First-principles data

CaEu2OsO6 (P21/c) was studied in hybrid DFT (HSE06), where its calculated band gap equals 0.16 eV.